1. K2Pd3Se4 in Fddd: PET-OMAD-S (machine-learned potential) volume of the unit cell (72 atoms) 1790 Å³
2. Li2HgBr4 in I-4: hybrid DFT (HSE06) volume of the unit cell 421.6 Å³, number of formula units Z 2
3. BaSrInTaO6 in I4/mmm: DFT-PBE volume of the unit cell 582.1 Å³, number of formula units Z 4
4. Pd2PtP in Pnma: DFT (r2SCAN) volume of the unit cell (Z = 4) 237.4 Å³
5. LaIn3 in I4/mmm: DFT (r2SCAN) volume of the unit cell 438.9 Å³, number of formula units Z 4
6. Li2CdGeS4 in Pmn21: HSEsol volume of the unit cell (16 atoms) 332.0 Å³
7. Zn2Te3O8 in C2/c: PET-OMat-S (machine-learned potential) volume of the unit cell (52 atoms) 813.5 Å³
8. W2Ru5Ni in Amm2: r2SCAN+rVV10 volume of the unit cell (Z = 2) 217.1 Å³
9. AgSb2Br12 in P-1: vdW-DF2 volume of the unit cell 511.6 Å³, number of formula units Z 1, volume per atom 34.11 Å³
10. WMoAl10 in P312: EAM (force field) volume of the unit cell 203.8 Å³, number of formula units Z 1, volume per atom 16.98 Å³
11. Ga2PSb in P-4m2: DFT-PBE volume of the unit cell (4 atoms) 101.4 Å³
12. YScAlN3 in Pmmm: PET-MAD-S 1.6+D3(BJ) (machine-learned potential) volume of the unit cell (12 atoms) 137.5 Å³
13. GaAlAsP in Cc: DFT (r2SCAN) volume of the unit cell 345.1 Å³, number of formula units Z 4
14. Ba2Cu2ZrS5 in C2/m: hybrid DFT (HSE06) volume of the unit cell (20 atoms) 448.8 Å³
15. ZrSi in Cmmm: optB88-vdW volume of the unit cell 74.22 Å³, number of formula units Z 2
16. V3W4 in R-3: DFT (r2SCAN) volume of the unit cell (hexagonal axes) 617.2 Å³, number of atoms in the cell 42
17. Sm2TbYN4 in P2/m: DFT (r2SCAN) volume of the unit cell 123.8 Å³, number of atoms in the cell 8
18. Ir2Rh3Pt2 in C2/m: PET-OMat-S (machine-learned potential) volume of the unit cell 204.2 Å³, number of formula units Z 2
19. Ag3PO4 in Pnma: DFT (r2SCAN) volume of the unit cell (Z = 4) 445.9 Å³
20. Ta4Fe2NiPtSn4 in I-4: MACE-MPA-0 (machine-learned potential) volume of the unit cell 438.6 Å³, number of formula units Z 2
21. La4O4SeS2 in Amm2: DFT (r2SCAN) volume of the unit cell 452.1 Å³, number of atoms in the cell 22
22. KTP-type RbGeO(PO4): DFT (r2SCAN) volume of the unit cell (64 atoms) 828.2 Å³
23. La2Fe3 in P-3m1: PET-OMat-S (machine-learned potential) (remark: doubtful: it relaxed to a cell whose proportions differ from the given one's by over 8%) volume of the unit cell (5 atoms) 123.8 Å³
24. Sr4AuAg3 in Pmm2: HSE12 volume of the unit cell 258.4 Å³, number of formula units Z 1
25. RbPF6 in R-3m: DFT-PBE volume of the unit cell (hexagonal axes) 384.0 Å³, number of formula units Z 3
26. MoRuCo in P63/mmc: DFT (LDA) volume of the unit cell (6 atoms) 75.48 Å³
27. Cs2BaV4O12 in P4/mmm: SevenNet-0 (machine-learned potential) volume of the unit cell (19 atoms) 395.2 Å³
28. SnPo in Fm-3m: r2SCAN+rVV10 volume of the unit cell 269.8 Å³, number of atoms in the cell 8
29. Ca3In in Fm-3m: revTPSS volume of the unit cell (Z = 4) 513.4 Å³
30. Hf5Sn2Te4S8 in C2/m: r2SCAN+rVV10 volume of the unit cell 1047 Å³, number of formula units Z 2
31. LiHg4 in Im-3m: DFT (r2SCAN) volume of the unit cell 249.4 Å³, number of atoms in the cell 10
32. NaTaWSi4As2P6 in Pmma: DFT (r2SCAN) volume of the unit cell 601.2 Å³, number of atoms in the cell 30